Simulation summary

Formula, Symmetry, System, Functional, Directionally averaged tensile surface stress [N/m]
tetragonal silver beryllium tin telluride Ag2BeSnTe4, "I-42m, no. 121", "(110) surface plane, terminated by a half-occupied layer of Ag over Te", r2SCAN+rVV10, 0.2
monoclinic BaSr(O2)2, "C2/m, no. 12", "(100) surface plane, terminated by 2 O over BaSr", r2SCAN, 1.3